DFT results

crystal	space group	case	method	site-averaged isomer shift δ_IS (rel. to Ir metal) [mm/s]
Ir3Rh2Ni	C2/c	193Ir Mössbauer effect	r²SCAN	0.51
HfZrIr2Sb2	Pm	193Ir Mössbauer spectrum	r²SCAN	0.36
Sc6Ir5Ga	Immm	193Ir Mössbauer spectrum	r²SCAN	1.29
Ir7Y2	R-3m	193Ir Mössbauer effect	r²SCAN	0.86
Ir5Rh2La12	C2/m	193Ir Mössbauer effect	r²SCAN	3.21
GaIr2LaGe	P4/nmm	193Ir Mössbauer effect	r²SCAN	0.26
Ir3Co	R-3m	193Ir Mössbauer effect	r²SCAN	0.30
Ga5CuIr6	Cmmm	193Ir Mössbauer effect	r²SCAN	-1.23